Calculated properties

With r2SCAN+U, we obtain for Ca3V5O12 (space group R-3c) a net moment per formula unit of 7.0 μB.

Calculations on orthorhombic Lu2Cu2O5 (space group Pna21) with r2SCAN+U+rVV10 yield a net moment per formula unit of 0.00 μB.

Calculations on cubic HfZrOs2 (space group Fm-3m) with r2SCAN+rVV10 yield a net moment per formula unit of 0.00 μB.

Calculations on cubic perovskite thallium manganese chloride (space group Pm-3m) with r2SCAN+rVV10 (remark: in its own antiferromagnetic order) yield a net moment per formula unit of 0.00 μB.

With r2SCAN+rVV10, we obtain for NaSrPo3 (space group Cmcm) a net moment per formula unit of 0.00 μB.

With r2SCAN+rVV10, we obtain for tetragonal KZnBi2 (space group I4/mmm) a net moment per formula unit of 0.00 μB.

Calculations on C2/c ferrous metasilicate clinopyroxene with r2SCAN+U yield a net moment per formula unit of 0.00 μB.

With PBEsol, we obtain for CaNi4B (space group P6/mmm) a net moment per formula unit of 0.00 μB.

Calculations on L12 ScPt3 with optB86b-vdW yield a net moment per formula unit of 0.00 μB.

With BEEF-vdW, we obtain for cubic V3Al (space group Pm-3n) (remark: other calculations of this phase find no net moment) a net moment per formula unit of 0.90 μB.

Calculations on orthorhombic Rb3ScAs2 (space group Ibam) with r2SCAN+rVV10 yield a net moment per formula unit of 0.00 μB.

With HSE06, we obtain for trigonal Mn2TcO6 (space group P-31m) a net moment per formula unit of 0.00 μB.

With HSE06, we obtain for Ba2B2O3F4 (space group R32) a net moment per formula unit of 0.00 μB.

Calculations on orthorhombic Ta3Co4Si4 (space group Immm) with r2SCAN yield a net moment per formula unit of 0.00 μB.

Calculations on trigonal Ba2Sc2O4(CO3) (space group P-3m1) with r2SCAN yield a net moment per formula unit of 0.00 μB.

With r2SCAN+U, we obtain for monoclinic Sr3CrSn2O9 (space group C2/m) a net moment per formula unit of 0.00 μB.

Calculations on CsCl-type CuZr with rSCAN yield a net moment per formula unit of 0.00 μB.

With r2SCAN+rVV10, we obtain for monoclinic potassium hexabromotellurate a net moment per formula unit of 0.00 μB.

With r2SCAN, we obtain for triclinic LuHfNbO6 (space group P-1) a net moment per formula unit of 0.00 μB.

With r2SCAN+rVV10, we obtain for AgAtCl5 (space group P-1) a net moment per formula unit of 0.00 μB.

With LDA, we obtain for tetragonal BiVO3 (space group P4mm) (remark: another spin order may be lower) a net moment per formula unit of 1.80 μB.

Calculations on monoclinic CrRh3O6 (space group P2/c) with r2SCAN+U yield a net moment per formula unit of 0.00 μB.

With r2SCAN, we obtain for LuNbFeRu (space group F-43m) a net moment per formula unit of 0.00 μB.

With PBEsol, we obtain for tetragonal La2PtSe4 (space group I-42d) a net moment per formula unit of 0.00 μB.